Calculated properties

monoclinic Ir1 V1 (C2/m) was studied in GGA-PBEsol, where its volume of the conventional unit cell (4 atoms) equals 53.80 Å³. Within HSE06 hybrid DFT, tetragonal Co1 Cu2 Ir1 Ni4 (I4/mmm) is found to have a volume of the conventional unit cell (Z = 2) of 188.2 Å³. Within HSE06 hybrid DFT, tetragonal In1 O1 (I4/mmm) is found to have a volume of the conventional unit cell (8 atoms) of 145.7 Å³. alpha-Li3Sb was studied in r2SCAN meta-GGA, where its volume of the conventional unit cell (Z = 2) equals 157.5 Å³. trigonal Ir2 La6 Pt1 (P-31m) was studied in GGA-PBEsol, where its volume of the conventional unit cell equals 292.1 Å³ and its number of formula units Z equals 1. Within r2SCAN meta-GGA, orthorhombic Au1 Ge2 La2 Zn1 (Pmm2) is found to have a volume of the conventional unit cell of 142.4 Å³ and a number of atoms in the cell of 6. orthorhombic Be1 O2 Rb2 (Ibam) was studied in r2SCAN meta-GGA, where its volume of the conventional unit cell equals 340.4 Å³ and its number of formula units Z equals 4. Within Stillinger-Weber (force field), rhombohedral Cd1 Hg1 Te4 Zn2 (R3m) is found to have a volume of the conventional unit cell (hexagonal axes) of 742.9 Å³ and a number of atoms in the cell of 24. tetragonal Al2 Ga1 N5 Tl2 (I-4m2) was studied in PET-OMat-S+D3(BJ) (machine-learned potential), where its volume of the conventional unit cell (20 atoms) equals 263.8 Å³. Sn2MoS2 (P-6m2) was studied in r2SCAN+rVV10, where its volume of the conventional unit cell (Z = 3) equals 325.8 Å³ and its volume per atom equals 21.72 Å³. Within r2SCAN meta-GGA, orthorhombic La6 Mg2 Y1 (Fmmm) is found to have a volume of the conventional unit cell (Z = 4) of 1254 Å³. trigonal As1 In2 P1 (P3m1) was studied in GGA-PBE, where its volume of the conventional unit cell equals 112.0 Å³ and its number of formula units Z equals 1.